Y6Pt2Zn [Immm] was studied in r²SCAN, where its energy above hull equals 40 meV/atom, its cohesive energy equals 4.89 eV/atom, its states at Fermi level equals 0.94 per eV per atom, its unenhanced Sommerfeld coefficient equals 19.98 mJ/(mol K²), its density equals 7.01 g/cm³ and its formation energy with spin-orbit coupling equals -0.712 eV/atom.
Within r2SCAN+rVV10, RbCuTeSe3 [P21/m] is found to have an energy above hull of 46 meV/atom, a cohesive energy of 3.05 eV/atom, a states at Fermi level of 0.14 per eV per atom, an unenhanced Sommerfeld coefficient of 1.98 mJ/(mol K²), a density of 5.08 g/cm³ and a formation energy with spin-orbit coupling of -0.449 eV/atom.
Within r²SCAN, BaMgPtGe2 [I-4m2] is found to have an energy above hull of 87 meV/atom, a cohesive energy of 4.10 eV/atom, a states at Fermi level of 0.35 per eV per atom, an unenhanced Sommerfeld coefficient of 4.15 mJ/(mol K²), a density of 7.52 g/cm³ and a formation energy with spin-orbit coupling of -0.647 eV/atom.
Within r²SCAN, Ba3AgZn [C2/m] is found to have an energy above hull of 43 meV/atom, a cohesive energy of 2.24 eV/atom, a states at Fermi level of 0.87 per eV per atom, an unenhanced Sommerfeld coefficient of 10.25 mJ/(mol K²) and a density of 4.41 g/cm³.
LaY2Se3 [P-3m1] was studied in r2SCAN+rVV10, where its energy above hull equals 0.0 meV/atom, its cohesive energy equals 5.63 eV/atom, its states at Fermi level equals 0.53 per eV per atom, its unenhanced Sommerfeld coefficient equals 7.44 mJ/(mol K²) and its density equals 6.12 g/cm³.
Within r2SCAN+U, Sr4CrNb3O12 [Im-3m] is found to have an energy above hull of 27 meV/atom, a states at Fermi level of 0.19 per eV per atom, an unenhanced Sommerfeld coefficient of 8.8 mJ/(mol K²) and a density of 5.68 g/cm³.
Fe2Co [C2/m] was studied in r²SCAN, where its energy above hull equals 34 meV/atom, its cohesive energy equals 4.82 eV/atom, its states at Fermi level equals 0.35 per eV per atom, its unenhanced Sommerfeld coefficient equals 2.49 mJ/(mol K²) and its density equals 8.24 g/cm³.
Nb5Ag [Cmmm] was studied in r²SCAN, where its energy above hull equals 125 meV/atom, its cohesive energy equals 5.71 eV/atom, its states at Fermi level equals 0.89 per eV per atom, its unenhanced Sommerfeld coefficient equals 12.60 mJ/(mol K²) and its density equals 8.88 g/cm³.
Within r²SCAN, TiVGe [P4/nmm] is found to have an energy above hull of 0.0 meV/atom, a cohesive energy of 5.05 eV/atom, a states at Fermi level of 0.55 per eV per atom, an unenhanced Sommerfeld coefficient of 3.87 mJ/(mol K²) and a density of 6.32 g/cm³.
PuWC2 [Pnma] was studied in r²SCAN, where its energy above hull equals 0.0 meV/atom, its cohesive energy equals 6.90 eV/atom, its states at Fermi level equals 0.20 per eV per atom, its unenhanced Sommerfeld coefficient equals 1.92 mJ/(mol K²), its density equals 14.37 g/cm³ and its formation energy with spin-orbit coupling equals -0.325 eV/atom.
Within r²SCAN, Sr2TiRuO6 [Fm-3m] is found to have an energy above hull of 0.0 meV/atom, a cohesive energy of 5.93 eV/atom, a states at Fermi level of 0.20 per eV per atom, an unenhanced Sommerfeld coefficient of 4.6 mJ/(mol K²) and a density of 5.81 g/cm³.
Within r²SCAN, Sc2GaC [C2/c] is found to have an energy above hull of 70 meV/atom, a cohesive energy of 5.25 eV/atom, a states at Fermi level of 0.51 per eV per atom, an unenhanced Sommerfeld coefficient of 4.76 mJ/(mol K²) and a density of 4.13 g/cm³.
Within r2SCAN+U+rVV10, Cs3Cu2MnCl8 [P2_1/m] is found to have an energy above hull of 42 meV/atom, a states at Fermi level of 0.31 per eV per atom, an unenhanced Sommerfeld coefficient of 10.2 mJ/(mol K²) and a density of 3.55 g/cm³.
CoNi3 [Cmmm] was studied in r²SCAN, where its energy above hull equals 19 meV/atom, its cohesive energy equals 4.67 eV/atom, its states at Fermi level equals 0.98 per eV per atom, its unenhanced Sommerfeld coefficient equals 9.24 mJ/(mol K²) and its density equals 9.22 g/cm³.
C12H16AuS8 [P1] was studied in r2SCAN+rVV10, where its energy above hull equals 115 meV/atom, its cohesive energy equals 4.31 eV/atom, its states at Fermi level equals 0.13 per eV per atom, its unenhanced Sommerfeld coefficient equals 11.1 mJ/(mol K²), its density equals 2.34 g/cm³ and its formation energy with spin-orbit coupling equals -0.031 eV/atom.
SrTaIr [P4/nmm] was studied in r²SCAN, where its energy above hull equals 18 meV/atom, its cohesive energy equals 6.06 eV/atom, its states at Fermi level equals 0.61 per eV per atom, its unenhanced Sommerfeld coefficient equals 4.32 mJ/(mol K²), its density equals 9.93 g/cm³ and its formation energy with spin-orbit coupling equals -0.441 eV/atom.
Within r²SCAN, MgCoSb [R-3m] is found to have an energy above hull of 165 meV/atom, a cohesive energy of 3.14 eV/atom, a states at Fermi level of 0.47 per eV per atom, an unenhanced Sommerfeld coefficient of 3.33 mJ/(mol K²), a density of 6.30 g/cm³ and a formation energy with spin-orbit coupling of -0.142 eV/atom.
HfZrTiNi4As4 [Pm] was studied in r²SCAN, where its energy above hull equals 34 meV/atom, its cohesive energy equals 5.04 eV/atom, its states at Fermi level equals 0.20 per eV per atom, its unenhanced Sommerfeld coefficient equals 5.2 mJ/(mol K²), its density equals 8.29 g/cm³ and its formation energy with spin-orbit coupling equals -0.785 eV/atom.
Y5RuIn4 [P4/mmm] was studied in r²SCAN, where its energy above hull equals 19 meV/atom, its cohesive energy equals 4.23 eV/atom, its states at Fermi level equals 0.45 per eV per atom, its unenhanced Sommerfeld coefficient equals 10.6 mJ/(mol K²) and its density equals 6.65 g/cm³.
Within r²SCAN, CaIr2Ga2 [I4/mmm] is found to have an energy above hull of 49 meV/atom, a cohesive energy of 5.01 eV/atom, a states at Fermi level of 0.32 per eV per atom, an unenhanced Sommerfeld coefficient of 3.75 mJ/(mol K²), a density of 10.16 g/cm³ and a formation energy with spin-orbit coupling of -0.594 eV/atom.
Within r²SCAN, Ca2AgGe [P4/mmm] is found to have an energy above hull of 107 meV/atom, a cohesive energy of 3.19 eV/atom, a states at Fermi level of 0.35 per eV per atom, an unenhanced Sommerfeld coefficient of 3.28 mJ/(mol K²) and a density of 4.47 g/cm³.
Within r²SCAN, La2Ru3Ga5 [Ibam] is found to have an energy above hull of 33 meV/atom, a cohesive energy of 4.64 eV/atom, a states at Fermi level of 0.57 per eV per atom, an unenhanced Sommerfeld coefficient of 13.3 mJ/(mol K²) and a density of 8.16 g/cm³.
Within r2SCAN+rVV10, La5Zr2S12 [C2/m] is found to have an energy above hull of 128 meV/atom, a cohesive energy of 5.87 eV/atom, a states at Fermi level of 0.66 per eV per atom, an unenhanced Sommerfeld coefficient of 29.8 mJ/(mol K²) and a density of 4.18 g/cm³.
La3BiN [Pm-3m] was studied in r2SCAN+rVV10, where its energy above hull equals 36 meV/atom, its cohesive energy equals 5.19 eV/atom, its states at Fermi level equals 0.79 per eV per atom, its unenhanced Sommerfeld coefficient equals 9.30 mJ/(mol K²), its density equals 8.04 g/cm³ and its formation energy with spin-orbit coupling equals -1.164 eV/atom.
Ti4ZnC2Sb [P-6m2] was studied in r²SCAN, where its energy above hull equals 74 meV/atom, its cohesive energy equals 5.43 eV/atom, its states at Fermi level equals 0.47 per eV per atom, its unenhanced Sommerfeld coefficient equals 8.96 mJ/(mol K²), its density equals 5.84 g/cm³ and its formation energy with spin-orbit coupling equals -0.680 eV/atom.
Within r2SCAN+rVV10, La3Te5 [P6_3/mcm] is found to have an energy above hull of 38 meV/atom, a cohesive energy of 4.91 eV/atom, a states at Fermi level of 0.06 per eV per atom, an unenhanced Sommerfeld coefficient of 1.12 mJ/(mol K²), a density of 6.70 g/cm³ and a formation energy with spin-orbit coupling of -1.751 eV/atom.
Sc5Ti5Sn6 [Amm2] was studied in r²SCAN, where its energy above hull equals 6 meV/atom, its cohesive energy equals 4.54 eV/atom, its states at Fermi level equals 0.50 per eV per atom, its unenhanced Sommerfeld coefficient equals 18.7 mJ/(mol K²), its density equals 5.79 g/cm³ and its formation energy with spin-orbit coupling equals -0.597 eV/atom.
Within r²SCAN, MnFeIrGa [F-43m] is found to have an energy above hull of 55 meV/atom, a cohesive energy of 4.76 eV/atom, a states at Fermi level of 0.90 per eV per atom, an unenhanced Sommerfeld coefficient of 8.44 mJ/(mol K²), a density of 11.44 g/cm³ and a formation energy with spin-orbit coupling of -0.296 eV/atom.
Within r²SCAN, RhCuZnGa [Pmmm] is found to have an energy above hull of 62 meV/atom, a cohesive energy of 3.78 eV/atom, a states at Fermi level of 0.51 per eV per atom, an unenhanced Sommerfeld coefficient of 4.76 mJ/(mol K²) and a density of 9.53 g/cm³.
CrPd14Ga [P4/mmm] was studied in r²SCAN, where its energy above hull equals 16 meV/atom, its cohesive energy equals 4.14 eV/atom, its states at Fermi level equals 1.27 per eV per atom, its unenhanced Sommerfeld coefficient equals 47.7 mJ/(mol K²) and its density equals 11.31 g/cm³.
Ce2AmO6 [P-3m1] was studied in r²SCAN, where its energy above hull equals 11 meV/atom, its cohesive energy equals 6.53 eV/atom, its states at Fermi level equals 0.25 per eV per atom, its unenhanced Sommerfeld coefficient equals 5.31 mJ/(mol K²), its density equals 8.61 g/cm³ and its formation energy with spin-orbit coupling equals -3.544 eV/atom.
Within r²SCAN, AuZn4 [I4/m] is found to have an energy above hull of 41 meV/atom, a cohesive energy of 1.96 eV/atom, a states at Fermi level of 0.23 per eV per atom, an unenhanced Sommerfeld coefficient of 2.70 mJ/(mol K²), a density of 10.4 g/cm³ and a formation energy with spin-orbit coupling of -0.113 eV/atom.